First-principles data

[HSE06] LaTi2InC [#123]: conventional cell volume = 101.5 Å³, number of formula units Z = 1, volume per atom = 20.31 Å³
[PET-OMat-S (machine-learned potential)] Pt2MnGa [#225]: cell volume V = 240.5 Å³, number of formula units Z = 4
[PBEsol] Na2SrBe2F8 [#166]: cell volume V (hexagonal axes) = 451.3 Å³, number of atoms in the cell = 39, volume per atom = 11.57 Å³
[HSE06] Cs3Au2I [#71]: unit cell volume (12 atoms) = 659.2 Å³, volume per atom = 54.93 Å³
[r2SCAN] scandium tantalate [#109]: unit cell volume = 284.6 Å³, number of formula units Z = 4
[r2SCAN] Li2CuS2 [P-4m2]: unit cell volume (Z = 2) = 159.4 Å³
[r2SCAN+rVV10] RbCu3Se2 [#164]: unit cell volume (Z = 1) = 156.6 Å³
[HSE06] Sr2CaPt3Si6 [#12]: unit cell volume = 483.5 Å³, number of atoms in the cell = 24
[r2SCAN] Cs2Rb2ZnBi2 [R-3m]: volume of the conventional unit cell (hexagonal axes) = 1118 Å³, number of formula units Z = 3
[PBEsol] RuPd2NiGe2 [#115]: unit cell volume (Z = 1) = 84.70 Å³, volume per atom = 14.12 Å³
[LDA] WMoO6 [#90]: unit cell volume = 206.6 Å³, number of formula units Z = 2
[HSE06] Li5Nb5WO18 [#1]: unit cell volume = 344.8 Å³, number of atoms in the cell = 29, volume per atom = 11.89 Å³